DFT results

r2SCAN meta-GGA gives AlInZnF6 [Imma, #74] a minimum aluminum–fluorine bond distance d_min of 1.79 Å, a minimum zinc–fluorine bond distance d_min of 2.02 Å and a minimum indium–fluorine bond distance d_min of 2.48 Å.